Within LDA, GdNbO4 (C2/c) (remark: other calculations of this phase find no net moment) is found to have a net magnetic moment of 7.00 μB/formula unit. Within r2SCANh, AlTaN2 (P63/mmc) is found to have a net magnetic moment of 0.00 μB/formula unit. YCuZn (Pnma) was studied in r²SCAN, where its net magnetic moment equals 0.00 μB/formula unit. triclinic LuV2O6 (P-1, #2) was studied in r2SCAN+U, where its net magnetic moment equals 0.00 μB/formula unit. Within r²SCAN, tetragonal ZnCo4O5 (I-4, #82) is found to have a net magnetic moment of 0.00 μB/formula unit. Within r2SCAN+U, CrTi2O6 (C2/m) is found to have a net magnetic moment of 2.00 μB/formula unit. ζ-Cu10Sb3 was studied in r²SCAN, where its net magnetic moment equals 0.00 μB/formula unit. monoclinic AsTeSe (Pm, #6) was studied in optB86b-vdW, where its net magnetic moment equals 0.00 μB/formula unit. Within HSE, trirutile-type Li2TiF6 is found to have a net magnetic moment of 0.00 μB/formula unit. Within GGA-PBEsol, cubic TiIrCo4 (F-43m, #216) is found to have a net magnetic moment of 5.82 μB/formula unit. monoclinic La2Y2MnFe3O12 (P21/c, #14) was studied in r²SCAN, where its net magnetic moment equals 0.00 μB/formula unit. rhombohedral Mg4TeSe3 (R3m, #160) was studied in r²SCAN, where its net magnetic moment equals 0.00 μB/formula unit. Within r2SCAN+U, tetragonal CdNi2F6 (P42/mnm, #136) is found to have a net magnetic moment of 0.00 μB/formula unit. Within GGA-PBEsol, FeNi6Ga (P4/mmm) is found to have a net magnetic moment of 5.31 μB/formula unit. orthorhombic KLiTiF6 (Cmcm, #63) was studied in r2SCAN+U, where its net magnetic moment equals 0.00 μB/formula unit. orthorhombic Sr2HfTe4 (Pbam, #55) was studied in r2SCAN+rVV10, where its net magnetic moment equals 0.00 μB/formula unit. Within GGA-PBE, hexagonal TiWCo4 (P-6m2, #187) (remark: doubtful; another spin order may be lower) is found to have a net magnetic moment of 2.14 μB/formula unit. Within r²SCAN, NaNbS2 (P63/mmc) is found to have a net magnetic moment of 0.00 μB/formula unit. Within GGA-PBE, tetragonal ScNb9 (P4/mmm, #123) is found to have a net magnetic moment of 0.00 μB/formula unit. monoclinic Li2Lu2FeO5 (P21/m, #11) was studied in r2SCAN+U, where its net magnetic moment equals 0.00 μB/formula unit. Y2MnGa3 (P63/mmc) was studied in HSEsol, where its net magnetic moment equals 3.87 μB/formula unit. CsCrAsPTe7 (P1) was studied in PW91 (remark: another spin order may be lower), where its net magnetic moment equals 3.00 μB/formula unit. tetragonal La2ScRuO6 (P4/mmm, #123) was studied in GGA-PBE (remark: another spin order may be lower), where its net magnetic moment equals 0.88 μB/formula unit. Within r2SCAN+rVV10, orthorhombic PaF5 (Cmcm, #63) is found to have a net magnetic moment of 0.00 μB/formula unit.